{"compound": "orthorhombic Al₂Mg₅Sr", "space_group": "No. 71", "method": "r2SCAN", "elastic constant (C11) [GPa]": 60.2, "elastic constant (C12) [GPa]": 20.8, "elastic constant (C13) [GPa]": 29.5, "elastic constant (C22) [GPa]": 90.3, "elastic constant (C23) [GPa]": 13.4, "elastic constant (C33) [GPa]": 72.6}
{"compound": "orthorhombic AlRu₆Ti₅", "space_group": "No. 71", "method": "r2SCAN", "elastic constant (C11) [GPa]": 377, "elastic constant (C12) [GPa]": 127, "elastic constant (C13) [GPa]": 185, "elastic constant (C22) [GPa]": 434, "elastic constant (C23) [GPa]": 127, "elastic constant (C33) [GPa]": 378}
{"compound": "hexagonal Al₂Fe₃La", "space_group": "No. 191", "method": "r2SCAN", "elastic constant (C11) [GPa]": 166, "elastic constant (C12) [GPa]": 65.2, "elastic constant (C13) [GPa]": 47.0, "elastic constant (C33) [GPa]": 201, "elastic constant (C44) [GPa]": 62.0}
{"compound": "orthorhombic LaO₈Sr₃V₂", "space_group": "No. 38", "method": "r2SCAN+U", "elastic constant (C44) [GPa]": 75.8, "elastic constant (C55) [GPa]": 73.9, "elastic constant (C66) [GPa]": 85.8}
{"compound": "rhombohedral Nd₃Pt₂", "space_group": "No. 148", "method": "r2SCAN", "elastic constant (C11) [GPa]": 90.3, "elastic constant (C12) [GPa]": 66.2, "elastic constant (C13) [GPa]": 60.5, "elastic constant (C33) [GPa]": 97.4, "elastic constant (C44) [GPa]": 14.8, "elastic constant (C14) [GPa]": -6.0}
{"compound": "monoclinic Au₄Ba₃Zn₇", "space_group": "No. 12", "method": "r2SCAN", "elastic constant (C46) [GPa]": 1.1}
{"compound": "tetragonal AuCu₄Zn₅", "space_group": "No. 123", "method": "r2SCAN", "elastic constant (C11) [GPa]": 145, "elastic constant (C12) [GPa]": 133, "elastic constant (C13) [GPa]": 127, "elastic constant (C33) [GPa]": 157, "elastic constant (C44) [GPa]": 83.5, "elastic constant (C66) [GPa]": 89.7}
{"compound": "monoclinic Cu₄MnNi₃", "space_group": "No. 12", "method": "r2SCAN", "elastic constant (C11) [GPa]": 308, "elastic constant (C12) [GPa]": 112, "elastic constant (C13) [GPa]": 111, "elastic constant (C22) [GPa]": 248, "elastic constant (C23) [GPa]": 151, "elastic constant (C33) [GPa]": 265}